Computed values

formula & symmetry & functional & magnetic moment [μB per formula unit] \\
\hline
Pt4Bi3Sb5 & R3 & r2SCAN & 0.00 \\
rhombohedral KLiOs2O6 & R3 & r2SCAN & 0.00 \\